ScSbTe in P4/nmm / SCAN+rVV10 / unit-cell volume: 151.2 Å³ / number of atoms in the cell: 6
PtPdSn4 in P4/mmm / PBEsol / cell volume (Z = 1): 134.0 Å³
Na2LiWO3Cl3 in R3 / r²SCAN / unit cell volume (hexagonal axes): 507.5 Å³ / number of formula units Z: 3
MoW2VSe8 in P3m1, No. 156 / PBE+D3(BJ) / cell volume V: 236.1 Å³ / number of formula units Z: 1
KPdTlAs2 in Cmcm / r2SCAN+rVV10 / unit-cell volume: 537.2 Å³ / number of atoms in the cell: 20
VMnF7 in C2/m, No. 12 / r2SCAN+U / unit cell volume (36 atoms): 508.3 Å³
CdAs2 in I4_122, No. 98 / r2SCAN+rVV10 / unit-cell volume: 298.8 Å³ / number of formula units Z: 4 / volume per atom: 24.90 Å³
BiRbFr2F6 in Fm-3m, No. 225 / r²SCAN / volume of the conventional unit cell: 958.2 Å³ / number of atoms in the cell: 40
La2C2F in C2/m / r2SCAN+rVV10 / unit cell volume: 172.5 Å³ / number of atoms in the cell: 10 / volume per atom: 17.25 Å³
NaTe in P42/mnm / r2SCAN+rVV10 / volume of the unit cell (8 atoms): 318.2 Å³
InRuCoHf in F-43m, No. 216 / r²SCAN / conventional cell volume (16 atoms): 254.1 Å³
GaMgLi2 in Fm-3m, No. 225 / vdW-DF-cx / volume of the conventional unit cell (16 atoms): 271.8 Å³
KF·4H2O in P2_1/c, No. 14 / r2SCAN+rVV10 / volume of the conventional unit cell: 572.9 Å³ / number of formula units Z: 4
IrTiGe in P-6m2, No. 187 / TM / volume of the conventional unit cell (Z = 1): 44.50 Å³
C15 Co2Nb / r2SCAN-L / unit cell volume (Z = 8): 300.2 Å³
B2 IrY in Pm-3m, No. 221 / PBE+D3 / conventional cell volume (2 atoms): 39.06 Å³ / volume per atom: 19.53 Å³